KLiGeF6 [P312]; PET-MAD-S 1.6 (machine-learned potential); average volume per atom 14.3 Å3/atom
Ca2NiAgN [P4/mmm]; r²SCAN; rigidity modulus 41.6 GPa; Young's modulus of elasticity 106 GPa; Poisson ratio 0.27; density 4.77 g/cm^3; bulk modulus −V(∂P/∂V) 73.6 GPa; universal anisotropy index (5G_V/GR + KV/KR − 6) 0.94